First-principles data

[r2SCAN+rVV10] Li2PdPt (space group P-6m2): unit cell volume (Z = 1) = 53.92 Å³
[DFT-PBEsol] RuW3C2N2 (space group P3m1): unit cell volume = 81.58 Å³, number of formula units Z = 1
[PBE+D3] In2PAs (space group P-4m2): unit cell volume = 110.5 Å³, number of formula units Z = 1
[r2SCAN+D3(BJ)] V2MoTe6 (space group C2/m): unit cell volume = 450.8 Å³, number of atoms in the cell = 18
[rVV10] PbZnTe2 (space group R3m): unit cell volume (hexagonal axes) = 429.6 Å³, number of atoms in the cell = 12
[r2SCAN+U] NiOs2O6 (space group R3): unit cell volume (hexagonal axes) = 297.8 Å³, number of atoms in the cell = 27
[MACE-MPA-0 (machine-learned potential)] MnPtPd2Ni4 (space group Pmmm): unit cell volume = 104.5 Å³, number of atoms in the cell = 8
[DFT-r2SCAN] CoNiCuAl3 (space group Amm2): unit cell volume = 143.0 Å³, number of formula units Z = 2
[DFT-r2SCAN] ScTi2N2 (space group C2/m): unit cell volume = 242.6 Å³, number of formula units Z = 4, volume per atom = 12.13 Å³
[PBE+U] YCuMn3O8 (space group P3m1): unit cell volume = 150.7 Å³, number of atoms in the cell = 13, volume per atom = 11.59 Å³
[PET-MAD-S 1.6 (machine-learned potential)] Na2CN2 (space group C2/m): unit cell volume (10 atoms) = 128.3 Å³
[r2SCAN+SOC] LaPd2Au2Ag (space group Imm2): unit cell volume (12 atoms) = 231.8 Å³
[DFT-PBEsol] TiRh6Ga (space group P4/mmm): unit cell volume (8 atoms) = 109.4 Å³
[optB86b-vdW] Au3Sn (space group I4/mmm): unit cell volume (8 atoms) = 152.9 Å³
[vdW-DF-cx] LaHBr2 (space group R3m): unit cell volume (hexagonal axes) = 302.9 Å³, number of atoms in the cell = 12
[DFT-r2SCAN] Ba2O (space group Pa-3): unit cell volume (Z = 4) = 332.9 Å³
[DFT-r2SCAN] Mg2ZnO3 (space group P6_3mc): unit cell volume (12 atoms) = 141.6 Å³
[DFT-r2SCAN] Ca3ZnAl3 (space group C2/m): unit cell volume = 711.2 Å³, number of formula units Z = 4
[DFT-PBEsol] Mg5Cd3 (space group Cmmm): unit cell volume = 336.5 Å³, number of formula units Z = 2, volume per atom = 21.03 Å³
[EAM (force field)] C16 Zr2Ni (space group I4/mcm): unit cell volume (12 atoms) = 213.4 Å³
[PBEsol+D3] Cs4Ga2H8ClF (space group I4/mmm): unit cell volume = 699.6 Å³, number of atoms in the cell = 32
[DFT-HSE06] CsRbNa2Zn2S4 (space group C2): unit cell volume = 526.2 Å³, number of formula units Z = 2
[PET-MAD-S 1.6+D3(BJ) (machine-learned potential)] benitoite-type barium zirconium silicate: unit cell volume = 397.1 Å³, number of atoms in the cell = 28
[SCAN0] InAl2N3 (space group P3m1): unit cell volume (Z = 2) = 141.7 Å³